Mg2CdZnO4 (#31), temperature: 300
functional: HSE
κL,c (300 K, BTE, HSE06): 16.91 W m⁻¹ K⁻¹